Calculated properties

[r2SCAN+rVV10] KMgPuCl6 [P-31c]: site moments (Pu) = 4.71 μB
[r²SCAN] low quartz (SiO2), complex of C substituting for Si and a H interstitial: binding energy (positive if they attract) (C_Si(0) + H_i(+1) → C_Si–H_i(+1)) = 1.28 eV, binding energy (positive if they attract) (C_Si(0) + H_i(-1) → C_Si–H_i(-1)) = 1.58 eV
[r2SCAN+rVV10] orthorhombic SiP [Cmc21], temp. 300 K: lattice thermal conductivity (a) = 92 W/(m K), lattice thermal conductivity (b) = 30 W/(m K), lattice thermal conductivity (c) = 3.1 W/(m K)
[r2SCAN+rVV10] CaYGaGeO6 [P21]: bulk modulus = 201 GPa
[r²SCAN] SnO(SO4) [C2/c]: electron Frohlich coupling = 2.77, electron polaron binding = 166 meV, electron polaron mass = 1.1 m_e, mean longitudinal polar phonon = 58 meV
[r²SCAN] GaAlTeO6 [P42nm], (110) surface, ending in 3 O over Ga2Al2Te2O6, from the bulk band edges: surface ionization energy = 8.35 eV
[r²SCAN] ZnAlBO4 [I-4], (001) biaxial strain, ε = +0.8%: strain normal to the (001) plane = -1.042 %
[r²SCAN] HfTa2Fe9 [R-3m]: sizes of spin moments (with spin-orbit coupling, Hf) = 0.40 μB, sizes of spin moments (with spin-orbit coupling, Ta) = 0.57 μB, net spin moment (with spin-orbit coupling) = 18.43 μB per formula unit
[r²SCAN] Nb-Ni compound NbNi2 [P6/mmm]: density = 9.069 g/cm³, mean distance to the nearest neighbour = 2.458 Å, lattice constant a = 4.134 Å, lattice constant c = 2.601 Å, mean distance from the Nb site to its 14 nearest neighbours = 2.702 Å
[HSE06] barium vanadium molybdenum oxide (BaVMo2O8) [P-3m1]: theoretical band gap = 1.74 eV
[r²SCAN] FeB-type TiB, neutral vacant B site, B-rich conditions: defect formation energy = 3.42 eV
[r²SCAN] La2PdAs2 [P63/mmc], at 1.5 GPa: change in volume = -1.685 %